Simulation summary

With PBEsol, we obtain for Al4PAs3 (space group P-4m2) (+1% biaxial strain in the (001) plane) a strain energy per atom of 1.476 meV per atom and an avg. in-plane stress (+ = tension) of 1.082 GPa.